With r2SCAN meta-GGA, we obtain for Sc2Zn5Al [Amm2] a per-atom electron population of the occupied Sc(3d) states of 2.4, a scandium 3d band centre (filled states only, Fermi level at zero) of -1.68 eV, a per-atom electron population of the occupied Zn(3d) states of 9.9, a zinc 3d band centre (filled states only, Fermi level at zero) of -7.53 eV, a per-atom electron population of the occupied Al(3p) states of 3.1 and an aluminum 3p band centre (filled states only, Fermi level at zero) of -3.34 eV. Calculations on WSe₂ [P6₃mc, hexagonal] with HSE06+SOC yield a σ_aa/τ at zero doping and T = 900 K of 0.0019 ×10¹⁸ per Ω m s. With r2SCAN with HSE06 band edges, we obtain for MoIr in contact with ZnTe(001) (remark: this method failed its lab check) an n-type barrier height of 1.23 eV and a p-type barrier height of 0.72 eV. Calculations on Na3LuBr6 [R3] with r2SCAN meta-GGA (remark: without LO-TO splitting) yield a highest-frequency Γ mode without LO–TO splitting of 173 cm^-1. Calculations on Ta7NbPt2 [Amm2] with r2SCAN meta-GGA yield a crystal density of 16.68 g/cm^3, an average nearest-neighbour interatomic distance of 2.779 Å, a lattice constant a of 3.571 Å, a b lattice parameter of 4.379 Å, a c of 22.28 Å and an average distance between Nb and its 14 nearest neighbours of 3.073 Å. Calculations on CrGeTe₆ [C2/m, monoclinic] with r2SCAN+rVV10 yield a size of the spin moment per chromium atom with spin-orbit interaction included of 3.06 μB and a net spin magnetisation including spin-orbit coupling of 2.78 μB per formula unit. Calculations on AlB2-type ThNi₂(101̄0) grown on cubic GeTe(111) with r2SCAN+rVV10 yield a minimum interfacial distance of 2.33 Å and an interface dipole Δ of -0.10 eV. With r2SCAN+rVV10 shifted to the HSE06 gap, we obtain for LiTlSrBr4 [P21/m] a refractive index along the b axis at 589 nm of 1.92, a n (λ = 589 nm, E nearly ⊥ bc) of 1.94 and an index of refraction at 589 nm for light polarized 5° from the c-axis of 1.99. Calculations on BaIr₂Ge₂ [I4/mmm, tetragonal] with r2SCAN meta-GGA yield an average volume of barium atoms by Bader partitioning of 25.7 Å^3, an average volume of iridium atoms by Bader partitioning of 21.7 Å^3 and an average volume of germanium atoms by Bader partitioning of 18.8 Å^3. With r2SCAN+U, we obtain for RaPuCl₆ [R3̄, rhombohedral] a formation enthalpy of -2.3 eV atom⁻¹. Calculations on Cs₂HfCl₈ [C2/m, monoclinic] with r2SCAN+rVV10 yield a distance to the convex hull of 52 meV per atom, a cohesive energy per atom of 3.66 eV atom⁻¹, a crystal density of 3.37 g/cm^3 and a formation energy per atom including spin-orbit coupling of -1.960 eV atom⁻¹. With r2SCAN meta-GGA, we obtain for cuprite Cu₂O a wavenumber of the lowest-lying optical phonon at the Brillouin zone centre (negative if imaginary) of 72.07 cm^-1.